Computed values

Calculations on Ho(OH)S (space group P2_1/m) with HSE06 (remark: 4f levels left out) yield a calculated band gap of 3.69 eV.
Calculations on LaRh2ZnSi (space group P4/nmm) with r2SCAN yield an average net Bader charge per La atom of 1.58 e, an average net Bader charge per Rh atom of -1.08 e, an average net Bader charge per Zn atom of 0.10 e and an average net Bader charge per Si atom of 0.48 e.
With r2SCAN, we obtain for LaPt5Sb (space group R-3) an imaginary dielectric function ε_2 (interband only) at 0.5 eV of 50, an imaginary dielectric function ε_2 (interband only) at 0.75 eV of 51, an imaginary dielectric function ε_2 (interband only) at 1 eV of 51, an imaginary dielectric function ε_2 (interband only) at 1.25 eV of 39, an imaginary dielectric function ε_2 (interband only) at 1.5 eV of 35 and an imaginary dielectric function ε_2 (interband only) at 2 eV of 27.
With r2SCAN, we obtain for TaCrB2 (space group Cmcm) a largest site-resolved magnetic moment of 1.00 μ_B, a μ_0M_s of 0.00 T, an abs(P(E_F)) of 0.00 % and a magnetic energy difference ΔE = E_other − E_FM (lowest-energy other order) of -5 meV per magnetic atom.